Calculated properties

Calculations on Cu₄La₄O₄SSe₃ [#99] with DFT (PBEsol) yield a unit cell volume (Z = 1) of 274.4 Å³.
Calculations on Y3PdZn2Al3 [P-62m] with SevenNet-l3i5 (machine-learned potential) yield a unit cell volume of 182.7 Å³ and a number of formula units Z of 1.
With r2SCAN meta-GGA, we obtain for Zr₃InN₅ [#36] a unit cell volume of 463.0 Å³ and a number of formula units Z of 4.
Calculations on BiRbGeS₄ [#14] with optB88-vdW yield a unit cell volume (28 atoms) of 765.8 Å³.